Calculated properties

Ni<sub>3</sub>O<sub>4</sub> (space group Cmmm, #65) (at 600 K) was studied in r2SCAN+U, where its third-order anharmonic force in classically sampled thermal configurations as a percent of the harmonic force equals 19, its percentage contribution of four-phonon processes to the scattering of heat-carrying phonons equals 8 and its percentage of κ<sub>lat</sub> carried by phonon coherences equals 4. Antisite Al on the Cd sublattice in AlCd<sub>2</sub>AgS<sub>4</sub> (space group I-42m, #121) (in the growth that favours it most) was studied in r2SCAN with HSE06 band edges, where its charge-state +1 formation energy (E<sub>F</sub> at the VB maximum) equals -1.14 eV and its charge-state 0 formation energy (E<sub>F</sub> at the VB maximum) equals 1.29 eV. Within DFT (r2SCAN), Rh<sub>2</sub>RuY<sub>4</sub> (space group I4/mmm, #139) is found to have an intraband plasma frequency of 4.28 eV, a √⟨v_F²⟩ of 5.45 ×10⁵ m/s, a product of resistivity and mean free path of 15.6 ×10⁻¹⁶ Ω m², a minimum plasma frequency of 4.08 eV, a maximum plasma frequency of 4.38 eV and a ρλ product along the best axis of 15.5 ×10⁻¹⁶ Ω m². Tl2SiS3 (space group P-1) was studied in r2SCAN+rVV10, where its energy above the convex hull equals 0.0 meV atom⁻¹, its atomization energy per atom equals 3.82 eV atom⁻¹, its density equals 5.71 g/cc and its SOC-corrected formation energy equals -0.641 eV atom⁻¹. In experiments on Tl2SiS3 (P-1), the density is 5.62 g/cm³ (triclinic, calculated from lattice parameters, X-ray). Within DFT (r2SCAN), ZnBa<sub>3</sub>ON<sub>2</sub> (space group P4/mmm, #123) is found to have a percentage change in lattice constant a for a volume change of 1% of 0.41 and a percent change in lattice parameter c per 1% change in volume of 0.19. GaIr<sub>2</sub>Sr<sub>2</sub>Ge (space group P4mm, #99) was studied in PET-OMAD-S (machine-learned potential), where its bulk modulus K equals 49 GPa. Within r2SCAN+rVV10, Pm-3m Ti3AlN(110) on P212121 Ag2SiO3(001) (remark: this method failed a lab check: work of separation) is found to have an interfacial work of separation of 3.97 J/m2. AlNiSi (space group R-3m, #166) was studied in DFT (r2SCAN), where its electronic density of states at the Fermi level N(E<sub>F</sub>) equals 0.29 per eV per atom. CdSrK<sub>2</sub>Sb<sub>2</sub> (space group Pmc2<sub>1</sub>, #26) was studied in r2SCAN+rVV10, where its main component V<sub>zz</sub> of the EFG tensor at Sr equals 2.22 ×10²¹ V/m², its (V<sub>xx</sub> − V<sub>yy</sub>)/V<sub>zz</sub> at the Sr site equals 0.03, its Sr NQCC (absolute value) equals 16.4 MHz, its max. NQR freq. (Sr) equals 2.73 MHz, its main component V<sub>zz</sub> of the EFG tensor at Cd equals -4.31 ×10²¹ V/m² and its (V<sub>xx</sub> − V<sub>yy</sub>)/V<sub>zz</sub> at the Cd site equals 0.89. Interstitial Ni in SrMg2O3 (space group Immm) was studied in the study of a defect (r2SCAN, against HSE06's band edges), where its defect formation enthalpy at mid-gap E<sub>F</sub> under the growth conditions most favourable to the defect equals 3.07 eV and its midgap interstitial formation energy E<sub>form</sub> relative to the elemental phase equals 3.07 eV. Within DFT (r2SCAN), PtPd<sub>6</sub>Mn<sub>2</sub> (space group C2/m, #12) is found to have a single-crystal elastic constant C44 of 88.2 GPa, a single-crystal elastic constant C55 of 85.9 GPa, a single-crystal elastic constant C66 of 93.9 GPa, a single-crystal elastic constant C15 of 1.8 GPa, a single-crystal elastic constant C25 of 1.2 GPa and a single-crystal elastic constant C35 of 1.4 GPa. RbVS<sub>2</sub>O<sub>8</sub> (space group R-3, #148) was studied in r2SCAN+U, where its magnetisation μ<sub>0M</sub> equals 0.14 T.